## KLi3PbO4 in P-1
MACE-MPA-0 (machine-learned potential) results
volume of the unit cell (Z = 2): 232.6 Å³

## Zr8C3Bi2N3 in P-3m1
r²SCAN results
cell volume V (16 atoms): 246.6 Å³